Compound & Space group & System & Theory & Nearest-neighbor distance averaged over all atoms [angstrom] & d$_{min}$(Pt–first shell) [angstrom] & First-shell Pt bond distance (max.) [angstrom] \\
\hline
V2Rh3Pt & Cmmm & +1.5% shear strain between [010] and [001] & r2SCAN & 2.646 & 2.674 & 2.709 \\